DFT results

When alpha-ZrSi in Pnma is calculated with DFT-LDA, the unit cell volume is 135.4 Å³, the number of formula units Z is 4 and the volume per atom is 16.92 Å³.
We ran GGA-PBEsol on Sn₂SiGeS₈ in No. 47 and found that its conventional cell volume is 251.5 Å³ and its number of atoms in the cell is 12.
When Cu₄Si₃O₁₀ in No. 141 is calculated with r2SCAN+U, the unit cell volume is 805.8 Å³ and the number of formula units Z is 4.
We ran r²SCAN on La₃OsO₇ (lanthanum osmium oxide) in No. 63 and found that its unit-cell volume (Z = 4) is 642.8 Å³ and its volume per atom is 14.61 Å³.